DFT results

At the DFT-r2SCAN level, ZnGa2GeN4 (space group I-42m) shows a high-frequency dielectric constant ε∞ (r2SCAN) of 5.59.
According to DFT (LDA), PdHf2N (space group No. 160) has a calculated Eg of 0.0 eV.